Computed values

arsenopyrite-type RuSbTe / DFT (r2SCAN) / electronic permittivity: 18.59 / lowest optical vibration: 83 cm⁻¹ / highest vibration at Γ, with the longitudinal shift: 275 cm⁻¹ / largest principal refractive index: 4.49 / mean Born charge of Ru: -5.73 e
cadmium aluminate [I-4, No. 82] / DFT (r2SCAN) / electronic permittivity: 2.98 / lowest optical vibration at Γ: 124 cm⁻¹ / highest vibration at Γ, with the longitudinal shift: 915 cm⁻¹
celsian (barium aluminosilicate) / hybrid DFT (HSE06) / electronic permittivity: 2.48 / lowest optical vibration at Γ: 53 cm⁻¹ / highest vibration at Γ, with the longitudinal shift: 1141 cm⁻¹
NaNdTi2O6 [Pmc2_1, No. 26] / DFT (r2SCAN) / electronic permittivity: 5.43 / lowest optical vibration: 100 cm⁻¹ / highest vibration at Γ, with the longitudinal shift: 881 cm⁻¹ / frequency of Na in step with its own copies: 177 cm⁻¹
LiLa2SbO6 [R-3] / DFT (r2SCAN) / electronic permittivity: 4.24 / lowest optical vibration at Γ: -15 cm⁻¹ / highest vibration at Γ, with the longitudinal shift: 691 cm⁻¹
BiSbTe3 [R3m] / DFT (r2SCAN) / electronic permittivity: 29.68
BeCN2 [I-4m2, No. 119] / DFT (r2SCAN) / electronic permittivity: 3.49 / lowest optical vibration at Γ: 368 cm⁻¹ / highest vibration at Γ, with the longitudinal shift: 2307 cm⁻¹
ScMoO4 [P-1, No. 2] / DFT (r2SCAN) / electronic permittivity: 6.80
Bi2GeSe4 [R-3m] / DFT (r2SCAN) / electronic permittivity: 19.16
Bi2ZrO4Cl2 [P4/mmm, No. 123] / DFT (r2SCAN) / electronic permittivity: 4.73
K3AlF6 [Fm-3m] / DFT (r2SCAN) / electronic permittivity: 1.92
PaO(IO4) [P2_12_12_1, No. 19] / DFT (r2SCAN) / electronic permittivity: 5.36 / lowest optical vibration at Γ: 50 cm⁻¹ / highest vibration at Γ, with the longitudinal shift: 815 cm⁻¹ / mean frequency of the polar vibrations: 113 cm⁻¹ / ions' part of the static permittivity: 39.7
PdSeS [P2_12_12_1, No. 19] / DFT (r2SCAN) / electronic permittivity: 13.32
Sb2Se2S [R-3m, No. 166] / DFT (r2SCAN) / electronic permittivity: 17.55 / lowest optical vibration at Γ: 45 cm⁻¹ / highest vibration at Γ, with the longitudinal shift: 244 cm⁻¹ / mean frequency of the polar vibrations: 70 cm⁻¹
Rb2BaSnF6 [R3, No. 146] / DFT (r2SCAN) / electronic permittivity: 2.42 / lowest optical vibration at Γ: 76 cm⁻¹ / highest vibration at Γ, with the longitudinal shift: 409 cm⁻¹ / mean frequency of the polar vibrations: 122 cm⁻¹
TlIF4 [C2/m, No. 12] / hybrid DFT (HSE06) / electronic permittivity: 2.49 / lowest optical vibration at Γ: 38 cm⁻¹ / highest vibration at Γ, with the longitudinal shift: 529 cm⁻¹
ReO3-type uranium(VI) oxide / DFT (r2SCAN) / electronic permittivity: 5.81
CsLuF4 [P4/nmm] / DFT (r2SCAN) / electronic permittivity: 2.17 / lowest optical vibration at Γ: -36 cm⁻¹ / highest vibration at Γ, with the longitudinal shift: 569 cm⁻¹
NaCuF4 [I4/mcm, No. 140] / DFT (r2SCAN) / electronic permittivity: 2.56 / lowest optical vibration: 66 cm⁻¹ / highest vibration at Γ, with the longitudinal shift: 704 cm⁻¹ / frequency of Na in step with its own copies: 188 cm⁻¹
mercury(II) cyanamide [P2_1/c, No. 14] / DFT (r2SCAN) / electronic permittivity: 4.45
RbKSe3 [Cmc2_1, No. 36] / DFT (r2SCAN) / electronic permittivity: 5.28
lithium fluoride [P4_2/mnm, No. 136] / DFT (r2SCAN) / electronic permittivity: 1.80; vs lab value: LiF (Fm-3m): electronic permittivity 1.9 (from n squared)
LuMoN3 [Pna2_1, No. 33] / DFT (r2SCAN) / electronic permittivity: 12.18
TlPSe2S [P4_2/mnm, No. 136] / DFT (r2SCAN) / electronic permittivity: 7.31
hafnium orthosilicate [I4_1/amd, No. 141] / DFT (r2SCAN) / electronic permittivity: 3.70 / lowest optical vibration at Γ: 144 cm⁻¹ / highest vibration at Γ, with the longitudinal shift: 1110 cm⁻¹ / mean frequency of the polar vibrations: 286 cm⁻¹; vs lab value: HfSiO4 (phase not stated): electronic permittivity 3.8
Na2SiN2 [Ibam, No. 72] / DFT (r2SCAN) / electronic permittivity: 3.43 / lowest optical vibration: 54 cm⁻¹ / highest vibration at Γ, with the longitudinal shift: 918 cm⁻¹ / polar coupling factor 1/ε∞ − 1/ε0: 0.249
Cs2TlBiCl6 [Fm-3m] / DFT (r2SCAN) / electronic permittivity: 3.64
Te3O7 [P-1, No. 2] / DFT (r2SCAN) / electronic permittivity: 4.81
YAgCdP2 [P3m1, No. 156] / DFT (r2SCAN) / electronic permittivity: 13.67
Sr2Ti3O8 [C2/m] / DFT (r2SCAN) / electronic permittivity: 4.35 / lowest optical vibration at Γ: 47 cm⁻¹ / highest vibration at Γ, with the longitudinal shift: 744 cm⁻¹ / mean frequency of the polar vibrations: 80 cm⁻¹
NaIOF2 [Cmc2_1, No. 36] / DFT (r2SCAN) / electronic permittivity: 2.94 / lowest optical vibration at Γ: 9 cm⁻¹ / highest vibration at Γ, with the longitudinal shift: 724 cm⁻¹ / lowest polar vibration: 78 cm⁻¹ / static birefringence: 1.72
CuVO3 [Fmmm, No. 69] / DFT (r2SCAN) / electronic permittivity: 5.55